crystal; space group; theory; remark; min. optical phonon freq. at Γ (imag. as negative) [cm-1]; average high-frequency dielectric constant; zero-frequency electronic refractive index (directional average)
orthorhombic Cd2PbS2Te; Imm2; DFT-PBEsol; doubtful: it relaxed to a cell whose proportions differ from the given one's by over 8%; 29.51; 9.953; 3.155